Simulation summary

crystal	space group	case	method	remark	result
CsBO2	#167	-	DFT (r2SCAN)	-	elastic stiffness C11 50.1 GPa; elastic stiffness C12 31.2 GPa; elastic stiffness C13 21.8 GPa; elastic stiffness C33 23.7 GPa; elastic stiffness C44 8.5 GPa; elastic stiffness C14 -1.0 GPa
Sr2CaYS4	#10	-	DFT (r2SCAN)	-	elastic stiffness C11 119 GPa; elastic stiffness C12 32.3 GPa; elastic stiffness C13 42.8 GPa; elastic stiffness C22 119 GPa; elastic stiffness C23 44.2 GPa; elastic stiffness C33 112 GPa
WNiPt14	#123	-	DFT (r2SCAN)	-	Bader partial charge averaged over W sites 1.49 e; Bader partial charge averaged over Ni sites 0.59 e; Bader partial charge averaged over Pt sites -0.15 e
Sc15MoC8	P3m1	dilute Mo solute	DFT (r2SCAN)	-	enthalpy of solution of the dopant 0.70 eV; enthalpy of solution of the dopant at saturation 0.70 eV; volume change per dopant atom -9.8 Å3; solute-vacancy binding energy -0.57 eV
MnIrO3	R-3	-	MACE-MPA-0 (machine-learned potential)	not the ground state	incompressibility 139 GPa
AgSbO3/BiAl0.25Sc0.75O3 on AgSbO3(001)	-	-	a dielectric-dependent hybrid + SOC	-	VBO (AgSbO3 relative to BiAl0.25Sc0.75O3) -0.168 eV; theoretical band gap of AgSbO3 1.001 eV; theoretical band gap of BiAl0.25Sc0.75O3 3.415 eV
K2Ti2O5	C2/m	-	r2SCAN shifted to the HSE06 gap	-	long-wavelength refractive index 1.83; electronic dielectric constant 3.34; refractive index at 589 nm 1.86; Δn(λ → ∞) 0.132; refractive-index anisotropy at 589 nm 0.139; reciprocal dispersive power 32
Ta2V4Si3C3	#15	-	DFT (r2SCAN)	-	optical dielectric constant (real part, 633 nm) 0.70; absorptive part ε2 of the complex permittivity for 633 nm light 16